First-principles data

1. NiAg2Zn5 [I4/mmm, #139]: DFT-r2SCAN (remark: metallic, and in good metals electrons carry most of the heat) B/G 3.49, longitudinal sound velocity 4.28 km s⁻¹, speed of sound (transverse waves) 1.95 km s⁻¹, average elastic wave velocity v_m 2.20 km s⁻¹, Θ_D 271 K, theoretical minimum κ_L 0.78 W/mK
2. Ag2ZnSnTe2S2 [Fmm2, #42], at 300 K: r2SCAN+rVV10 size of cubic forces relative to harmonic forces in per cent for classical thermal motion 24, four-phonon share of heat-carrying phonon scattering in per cent 31, percentage contribution of tunneling to thermal conductivity 10
3. Cu2PdF8 [P21/c]: r2SCAN shifted to the HSE06 gap refractive index in the long-wavelength limit 1.94, high-frequency dielectric constant 3.78, index of refraction at 589 nm 2.09, birefringence Δn at long wavelengths 0.103, optical anisotropy Δn (589 nm) 0.156, Abbe's number 6.6
4. NaNdFeWO6 [P21, #4]: r2SCAN+U elastic tensor component C44 48.8 GPa, elastic tensor component C55 54.0 GPa, elastic tensor component C66 62.3 GPa, elastic tensor component C15 15.7 GPa, elastic tensor component C25 -0.8 GPa, elastic tensor component C35 8.5 GPa
5. ordered K1.5Na0.5AgP [Pm, #6]: r2SCAN+rVV10 distance to the convex hull 19 meV per atom, E_coh per atom 2.58 eV/atom, theoretical density 3.32 g/cc
6. Mg3CuGa3 [C2/m], (20-1) surface: RPBE DFT (RPBE) adsorption energy for H* 0.18 eV
7. Y4ScAl5 [P4/mmm, #123]: DFT-r2SCAN E_form -0.44 eV/atom
8. CaNi2P2 [I4/mmm]: DFT-r2SCAN elastic tensor component C11 249 GPa, elastic tensor component C12 52.3 GPa, elastic tensor component C13 76.0 GPa, elastic tensor component C33 222 GPa, elastic tensor component C44 96.3 GPa, elastic tensor component C66 54.4 GPa